Simulation summary

We ran r2SCAN+rVV10 on GaBN2 (P-62m) and found that its unit cell volume (Z = 3) is 134.7 Å³.
When Hf3Lu4O12 (P-1) is calculated with DFT-r2SCAN, the unit cell volume (Z = 2) is 476.9 Å³.